Calculated properties

1. ordered RbLiSe$_{0.5}$Te$_{0.5}$ [P4mm]: PBEsol volume of the unit cell (6 atoms) 172.0 Å³, volume per atom 28.67 Å³
2. Sn2Si3GeN8 [Pm]: PET-MAD-S 1.6 (machine-learned potential) unit-cell volume 174.7 Å³, number of formula units Z 1, volume per atom 12.48 Å³
3. NaNCO [R3m]: SCAN unit cell volume (hexagonal axes, Z = 3) 162.1 Å³
4. ThCu$_3$ [P6$_3$/mmc]: r²SCAN unit cell volume (Z = 2) 142.6 Å³
5. TaSnTe$_4$ [P2/m]: rVV10 cell volume V 191.5 Å³, number of formula units Z 1
6. Sm$_3$Mn$_4$Sn$_4$ [Immm]: PBE cell volume (Z = 2) 500.1 Å³, volume per atom 22.73 Å³
7. calcium monosilicide [P6$_3$/mmc]: PBE+D3(BJ) unit-cell volume (4 atoms) 96.19 Å³
8. Ti$_3$V$_3$Ni$_{16}$Si$_7$ [Fmm2]: r²SCAN volume of the conventional unit cell (116 atoms) 1344 Å³, volume per atom 11.59 Å³
9. Pt4NiAl5 [P3m1]: PBE unit-cell volume (Z = 1) 169.8 Å³, volume per atom 16.98 Å³
10. rutile stannic oxide: rigid-ion Morse (force field) volume of the conventional unit cell (6 atoms) 71.81 Å³
11. Cu$_3$Mn$_3$PSb$_2$ [P3m1]: PBEsol unit cell volume 149.8 Å³, number of formula units Z 1
12. Pd$_2$Ni$_5$ [Immm]: PBE unit-cell volume (Z = 2) 172.0 Å³
13. TaTiHfNb$_3$Si$_4$ [Pm]: r²SCAN+D3(BJ) volume of the unit cell 157.2 Å³, number of formula units Z 1
14. AgHgPb$_4$ [I422]: r²SCAN volume of the unit cell 331.0 Å³, number of formula units Z 2
15. tantalum phosphide [I4$_1$md]: PET-MAD-S 1.6+D3(BJ) (machine-learned potential) unit cell volume 123.3 Å³, number of formula units Z 4
16. PbCdS$_2$ [P3m1]: PBEsol unit cell volume (4 atoms) 115.7 Å³, volume per atom 28.93 Å³
17. Sc$_5$Ge$_3$ [P6$_3$/mcm]: PBEsol conventional cell volume (16 atoms) 312.8 Å³
18. Li$_2$GeSeS$_2$ [Cmc2$_1$]: r²SCAN cell volume V (24 atoms) 517.2 Å³
19. Ba$_2$NbS$_4$ [I4/mmm]: r²SCAN+rVV10 cell volume V (14 atoms) 363.3 Å³
20. FeThI$_5$Cl [P1]: r²SCAN+U unit cell volume 337.3 Å³, number of formula units Z 1
21. CuPt$_3$O$_4$ [Pmmm]: r²SCAN unit cell volume 99.36 Å³, number of formula units Z 1, volume per atom 12.42 Å³
22. ordered InAs$_{0.8}$P$_{0.2}$ [R3m]: r²SCAN+rVV10 unit-cell volume (hexagonal axes) 827.1 Å³, number of atoms in the cell 30
23. Ca$_2$FePdO$_6$ [P2$_1$/c]: r²SCAN+U unit-cell volume 223.4 Å³, number of atoms in the cell 20
24. Rb$_2$LiSbF$_6$ [Fm-3m]: PET-MAD-S 1.6+D3(BJ) (machine-learned potential) cell volume V (40 atoms) 615.0 Å³